Task: estimate the PET-OMat-S (machine-learned potential) result for MgSc2SnN4 (I-42m).
Answer: cell volume (Z = 2) 233.3 Å³ and volume per atom 14.58 Å³

Q: What does PBE give for VPdNi (Imm2)?
A: The unit cell volume (Z = 2) is 78.21 Å³.